Simulation summary

In7AlP8 (F-43m); r2SCAN and r2SCAN+rVV10 (remark: signs depend on the cell's orientation); electrooptic constant r<sub>41</sub>: 2.02 pm/V
Hf(H2PO4)(PO4)·2H2O (P21); r2SCAN and r2SCAN+rVV10 (remark: signs depend on the cell's orientation); electrooptic constant r<sub>43</sub>: -0.73 pm/V; electrooptic constant r<sub>22</sub>: 0.69 pm/V; electrooptic constant r<sub>52</sub>: 0.47 pm/V; electrooptic constant r<sub>12</sub>: -0.41 pm/V; electrooptic constant r<sub>32</sub>: -0.24 pm/V; electrooptic constant r<sub>61</sub>: -0.24 pm/V